{"formula": "amorphous 97.4ZrO2-2.6Lu2O3 (mol%)", "xc": "r2SCAN", "remark": "a learned potential made the glass", "static dielectric constant": 22.767}
{"formula": "Ag2PdCl4", "sg": "Cmce", "case": "electrons", "xc": "r2SCAN + spin-orbit coupling", "remark": "The undoped crystal's own electrons and holes change the coefficient by 10 μV/K or more up to 10¹⁹ per cm³ at 900 K, and the second set's often at heavier doping and lower temperature too. Those values, of which some even have their sign reversed, hang on the gap, and on giving electrons and holes the same relaxation time. r2SCAN usually makes a gap too narrow. HSE06 gives these bands a gap of 2.32 eV", "highest power factor over relaxation time (300 K) [×10¹⁰ W/(m K² s)]": 9.5, "highest power factor over relaxation time (600 K) [×10¹⁰ W/(m K² s)]": 9.4, "highest power factor over relaxation time (900 K) [×10¹⁰ W/(m K² s)]": 7.6}
{"formula": "CrRh4", "sg": "I4/m", "case": "-1% (001) biaxial strain", "xc": "PBEsol+DMFT", "largest lasting moment of a d shell in the paramagnet [μB]": 1.790, "largest instantaneous moment of a d shell [μB]": 2.728, "mass enhancement of the quasiparticles": 2.081}
{"formula": "Ti2Rh2Co2ZnAl", "sg": "Imma", "xc": "r2SCAN", "density [g/cm³]": 8.205, "mean distance to the nearest neighbour [Å]": 2.536, "lattice constant a [Å]": 5.944, "lattice constant b [Å]": 11.77, "lattice constant c [Å]": 5.921}
{"formula": "BaSrYNbO6", "sg": "P-1", "xc": "r2SCAN", "mean Bader charge (Ba) [e]": 1.57, "mean Bader charge (Sr) [e]": 1.64, "mean Bader charge (Y) [e]": 2.21, "mean Bader charge (Nb) [e]": 2.87, "mean Bader charge (O) [e]": -1.38}
{"formula": "HgMnSe2", "sg": "P3m1", "xc": "r2SCAN+rVV10", "hole mass (in the ab plane) [m_e]": 0.63}
{"formula": "YRuZn", "sg": "Imma", "xc": "r2SCAN", "absorption of a small sphere in water (400 to 700 nm) [μm²/μm³]": 16, "absorption of a small sphere in water (700 to 1350 nm) [μm²/μm³]": 4.8}
{"formula": "Fm-3m Cu (111) on top of Pm-3m Na3OCl (100), lattice match 3", "xc": "r2SCAN+rVV10", "shortest distance across [Å]": 2.05, "interface dipole [eV]": 2.60}
{"formula": "Na8Ga2O7", "sg": "P21/c", "xc": "r2SCAN", "formation energy [eV per atom]": -1.76}
{"formula": "La2W2Si2C", "sg": "C2/m", "xc": "r2SCAN", "field gradient Vzz (La) [×10²¹ V/m²]": 1.69, "field gradient's asymmetry (La)": 0.67, "quadrupole coupling size (La) [MHz]": 8.42, "highest NQR line (La) [MHz]": 1.72, "field gradient Vzz (W) [×10²¹ V/m²]": -22.8, "field gradient's asymmetry (W)": 0.49}
{"formula": "ZB gallium monoarsenide", "case": "O–Be complex (O_As–Be_Ga)", "xc": "HSE06", "binding energy (positive if they attract) (Be_Ga(-1) + O_As(+1) → Be_Ga–O_As(0)) [eV]": 0.61}
{"formula": "Ta2Cr3Al", "sg": "R-3m", "xc": "r2SCAN", "elastic constant (C11) [GPa]": 368, "elastic constant (C12) [GPa]": 201, "elastic constant (C13) [GPa]": 127, "elastic constant (C33) [GPa]": 413, "elastic constant (C44) [GPa]": 108, "elastic constant (C14) [GPa]": 7.3}
{"formula": "NiAlS2", "sg": "I212121", "case": "temp. 600 K", "xc": "r2SCAN", "cubic forces at classical thermal displacements percent of harmonic": 28, "four phonon percent of heat carrying phonons scattering": 18, "tunnelling percent of conductivity": 11}
{"formula": "In2Al3N5", "sg": "I-4m2", "xc": "HSE06", "computed smallest direct gap [eV]": 2.638}
{"formula": "Y3P2Se", "sg": "I4/mmm", "xc": "r2SCAN", "permittivity at 633 nm (ε1)": 6.9, "permittivity at 633 nm (ε2)": 3.5}
{"formula": "RbKUCl6", "sg": "P-31c", "xc": "r2SCAN+U shifted to the HSE06 gap", "refractive index at 589 nm (across c)": 1.61, "refractive index at 589 nm (along c)": 1.60}